Computed values

compound, space group, case, theory, longest distance from Nb to its first shell of neighbours [Å], strain normal to the (001) plane [%]
NbMoTi2O8, C222, -3% isotropic strain within the (001) plane, DFT (r2SCAN), 2.017, 3.567